First-principles data

| Compound | Space group | Theory | Density of electronic states g(E) within roughly 0.4 eV on either side of the Fermi level [states/eV per atom] |
|---|---|---|---|
| Cs4Bi3SbN4 | Cm | TM | 0.601 |